r²SCAN with spin–orbit coupling run on CNa2S3 in C2/c finished: undoped conductivity over relaxation time (best conducting, 900 K) = 0.0025 ×10¹⁸ per Ω m s, undoped conductivity over relaxation time (second, 900 K) = 0.0018 ×10¹⁸ per Ω m s, undoped conductivity over relaxation time (third, 900 K) = 0.00050 ×10¹⁸ per Ω m s